First-principles data

We ran r²SCAN+U+rVV10 on KCaCu2Cl6 in P-1 and found that its magnetisation μ0M is 0.043 T and its spin polarization at EF is -100 %.
When SrCaAs4O8 in Cm, #8 is calculated with LDA (remark: doubtful: it includes the strain energy of another functional's geometry), the E_form is -2.03 eV per atom.
We ran r²SCAN+rVV10 on Cs3PrHo2S6 in C2/m, #12 and found that its effective mass of electrons is 0.49 m_0.
When Sc3HfZr2Ru6 in Immm, #71 is calculated with HSE06, the calculated energy gap is 0.00 eV.